According to r²SCAN, YZrSi (P4/nmm, #129) has a field gradient Vzz (Y) of -4.73 ×10²¹ V/m², a field gradient's asymmetry (Y) of 0.00, a field gradient Vzz (Zr) of -3.57 ×10²¹ V/m², a field gradient's asymmetry (Zr) of 0.00, a quadrupole coupling size (Zr) of 15.2 MHz and a highest NQR line (Zr) of 4.56 MHz.
According to r2SCAN+rVV10, Y4AlTe3 (Cmmm, #65) has a mean Bader basin volume (Y) of 17.7 Å³, a mean Bader basin volume (Al) of 37.4 Å³ and a mean Bader basin volume (Te) of 40.8 Å³.
At the r²SCAN level, Fe4CoRh (C2/m) shows a field gradient Vzz (Co) of -0.56 ×10²¹ V/m², a field gradient's asymmetry (Co) of 0.59, a quadrupole coupling size (Co) of 5.71 MHz, a highest NQR line (Co) of 1.18 MHz, a field gradient Vzz (Rh) of 0.47 ×10²¹ V/m² and a field gradient's asymmetry (Rh) of 0.21.
At the r2SCAN+rVV10 level, Pd5P8S2 (P21/c, #14) (temperature: 300) shows a lattice thermal conductivity in its best direction at 300 K by the Boltzmann equation in r2SCAN of 31.62 W/(m K), a mean lattice thermal conductivity with one isotope of each element at 300 K by the Boltzmann equation in r2SCAN of 22.62 W/(m K), a share of the heat-carrying phonons' scattering that is by four-phonon collisions at 300 K by the Boltzmann equation in r2SCAN of 6.4 %, a free path beyond which half of the heat is carried at 300 K by the Boltzmann equation in r2SCAN of 123.1 nm, a lattice thermal conductivity along a at 300 K by the Boltzmann equation in r2SCAN of 4.83 W/(m K) and a lattice thermal conductivity along b at 300 K by the Boltzmann equation in r2SCAN of 28.34 W/(m K).
According to SevenNet-0 (machine-learned potential), CrPt2 (Immm, #71) (remark: not the ground state; doubtful: it relaxed to a cell whose proportions differ from the given one's by over 8%) has a bulk modulus of 230 GPa.
According to PBEsol0, InGeTe3 (R-3) (-4.5% biaxial strain in the (0001) plane) has a theoretical band gap of 1.31 eV.
At the r²SCAN level, La2Pd4Ga3Sn (P-4m2, #115) shows a states at the Fermi level per eV per atom of its element (Sn 5p) of 0.35.
According to HSE06, Bi2NiMnO6 (bismuth nickel manganese oxide) (C2/c, #15) has a theoretical band gap of 2.19 eV.